Ag3ScIn2Te6 (space group C2, No. 5)
functional: r2SCAN+D3(BJ)
hole mass (harmonic mean over directions): 0.455 m_e

Ge3SiO8 (space group C2/m)
functional: PBEsol
elastic Debye temperature: 809.2 K